According to DFT-r2SCAN, La5Ga (C2/m) has a Drude plasma energy ħΩ_p of 3.09 eV, a root-mean-square Fermi velocity of 3.46 ×10⁵ m/s, a product of resistivity and mean free path of 19.1 ×10⁻¹⁶ Ω m², a min. plasma freq. of 2.66 eV, a maximum plasma frequency of 3.58 eV and a resistivity scaling figure of merit ρλ for the best axis of 14.9 ×10⁻¹⁶ Ω m². According to DFT-r2SCAN, tetragonal Ta5W4Fe (P4/mmm, No. 123) has a Drude plasma energy ħΩ_p of 5.65 eV, a root-mean-square Fermi velocity of 5.93 ×10⁵ m/s, a product of resistivity and mean free path of 10.2 ×10⁻¹⁶ Ω m², a min. plasma freq. of 4.04 eV, a maximum plasma frequency of 6.30 eV and a resistivity scaling figure of merit ρλ for the best axis of 8.17 ×10⁻¹⁶ Ω m². At the DFT-r2SCAN level, rhombohedral YSc2Pd4Ga (R-3m, No. 166) shows a Drude plasma energy ħΩ_p of 3.49 eV, a root-mean-square Fermi velocity of 3.81 ×10⁵ m/s, a product of resistivity and mean free path of 16.9 ×10⁻¹⁶ Ω m², a min. plasma freq. of 3.46 eV, a maximum plasma frequency of 3.54 eV and a resistivity scaling figure of merit ρλ for the best axis of 16.8 ×10⁻¹⁶ Ω m². At the r²SCAN+rVV10 level, monoclinic La5Zr2S12 (C2/m, No. 12) shows a Drude plasma energy ħΩ_p of 1.12 eV, a root-mean-square Fermi velocity of 1.28 ×10⁵ m/s, a product of resistivity and mean free path of 59.7 ×10⁻¹⁶ Ω m², a min. plasma freq. of 0.56 eV, a maximum plasma frequency of 1.63 eV and a resistivity scaling figure of merit ρλ for the best axis of 33.4 ×10⁻¹⁶ Ω m².